Formula; Symmetry; Theory; Magnetic moment [μB per atom]
trigonal CrGa2Te4; P-3m1, trigonal; r²SCAN+rVV10+SOC; 0.5
monoclinic La8Co2Pd3; C2/m, monoclinic; r2SCAN meta-GGA; 0.0
α-Na2PtO3; -; r2SCAN meta-GGA; 0.0
FeCo3Ni3; R3m; MS-B86bl; 1.4
tetragonal RuPtCoAl3; P4mm, tetragonal; r2SCAN meta-GGA; 0.1
D022 VNi3; I4/mmm, tetragonal; r²SCAN-L; 0.0
Sc3Ag4Al4; Immm; r2SCAN meta-GGA; 0.0
rhombohedral CaCrF6; R-3m, rhombohedral; HSE06 hybrid DFT; 0.2
orthorhombic PuAmO3; Pnma, orthorhombic; r2SCAN meta-GGA; 2.2
tetragonal Rb2KCu2Cl7; I4/mmm, tetragonal; r²SCAN+U+rVV10; 0.0
rhombohedral Tl4UPu3S8; R-3m, rhombohedral; r²SCAN+rVV10; 1.1
orthorhombic U2Mo; Fmmm, orthorhombic; r2SCAN meta-GGA; 0.0